Calculated properties

r2SCAN+rVV10 run on C2H4K2N8O2 [P2_1/c, no. 14] finished: ΔE_hull = 174 meV/atom, cohesive energy = 4.40 eV per atom, density = 2.03 g/cm^3